Task: estimate the DFT (r2SCAN) result for PtSe (P42/mmc).
Answer: largest principal value of the r2SCAN BTE lattice thermal conductivity tensor at room temperature 39.62 W/mK

Q: What does r²SCAN+rVV10 give for AuSbTe (P212121)?
A: The largest principal value of the r2SCAN BTE lattice thermal conductivity tensor at room temperature is 2.35 W/mK.

Task: estimate the DFT (r2SCAN) result for Cd2ZnSe3 (Imm2).
Answer: largest principal value of the r2SCAN BTE lattice thermal conductivity tensor at room temperature 5.99 W/mK

Q: What does r²SCAN+rVV10 give for CsTlGe2Te4 (P21/c) (temperature: 300)?
A: The largest principal value of the r2SCAN BTE lattice thermal conductivity tensor at room temperature is 0.45 W/mK, the Tr(κL)/3 of the isotopically pure material at room temperature (BTE, r2SCAN functional) is 0.37 W/mK, the τ_4ph⁻¹/τ_tot⁻¹ for heat-carrying modes (r2SCAN-BTE, T = 300 K) is 12.5 %, the MFP below which phonons contribute 50% of κ_lat at room temperature (r²SCAN, BTE) is 26.8 nm, the phononic thermal conductivity κph parallel to the crystallographic a axis at room temperature from the BTE at the r2SCAN level is 0.28 W/mK and the r2SCAN lattice thermal conductivity κL in the b direction at room temperature from the phonon Boltzmann equation is 0.37 W/mK.

Task: estimate the DFT (r2SCAN) result for ScAlO3 (P63cm).
Answer: largest principal value of the r2SCAN BTE lattice thermal conductivity tensor at room temperature 18.08 W/mK

Q: What does DFT (r2SCAN) give for CaB2C6 (Fmm2)?
A: The largest principal value of the r2SCAN BTE lattice thermal conductivity tensor at room temperature is 83.43 W/mK.